Computed values

Formula	Space group	Theory	Result
ZnCoZrSc	P4mm	r2SCAN	lattice constant a 3.247 Å; lattice constant c 6.582 Å; density 6.235 g/cm³; mean distance to the nearest neighbour 2.791 Å; mean distance from Co to its 8 nearest neighbours 2.775 Å
TiAg3F7	R3m	r2SCAN	lattice constant a 7.196 Å; lattice constant c 9.717 Å; density 5.767 g/cm³; mean distance to the nearest neighbour 2.062 Å